Computed values

orthorhombic Ni14CuSn (space group Amm2) was studied in r2SCAN meta-GGA, where its energy above hull equals 73 meV/atom, its cohesive energy equals 4.48 eV/atom, its states at Fermi level equals 1.12 per eV per atom, its unenhanced Sommerfeld coefficient equals 42.1 mJ/(mol K²), its density equals 9.34 g/cm³ and its formation energy with spin-orbit coupling equals 0.039 eV/atom.
Within PBEsol+DMFT, monoclinic BaCaNi (space group P2_1/m) (+2% [100] uniaxial strain) is found to have an electronic heat capacity coefficient γ of 3.996 mJ/(mol K²).
Within PBEsol+DMFT, an atomically thin sheet of tetragonal Hf2NbTe2 (space group I4/mmm) (1 layer thick) is found to have an electronic heat capacity coefficient γ of 6.095 mJ/(mol K²).
monoclinic PdAu2Ge4 (space group P2/m) was studied in r2SCAN meta-GGA, where its energy above hull equals 128 meV/atom, its cohesive energy equals 3.77 eV/atom, its states at Fermi level equals 0.35 per eV per atom, its unenhanced Sommerfeld coefficient equals 5.74 mJ/(mol K²), its density equals 9.49 g/cm³ and its formation energy with spin-orbit coupling equals -0.001 eV/atom.
tetragonal La2RhPd3Al4 (space group P-4m2) was studied in r2SCAN meta-GGA, where its energy above hull equals 37 meV/atom, its cohesive energy equals 4.90 eV/atom, its states at Fermi level equals 0.74 per eV per atom, its unenhanced Sommerfeld coefficient equals 17.4 mJ/(mol K²) and its density equals 6.91 g/cm³.
Within r2SCAN meta-GGA, triclinic copper(II) hexafluorotitanate (CuTiF6) (space group P-1) is found to have a vibrational entropy (50 K) of 16.0 J/(mol K), a vibrational entropy (100 K) of 54.4 J/(mol K), a vibrational entropy (200 K) of 131.2 J/(mol K), a vibrational entropy (298 K) of 192.0 J/(mol K), a vibrational entropy (600 K) of 316.8 J/(mol K) and a vibrational entropy (1000 K) of 416.0 J/(mol K).
Within PBEsol+DMFT, tetragonal Nb2Pt (space group I4/mcm) (-1.6% equibiaxial strain in (001)) is found to have an electronic heat capacity coefficient γ of 7.971 mJ/(mol K²).
orthorhombic Ti3Ga5 (space group Pmmm) was studied in PBEsol+DMFT, where its electronic heat capacity coefficient γ equals 11.576 mJ/(mol K²).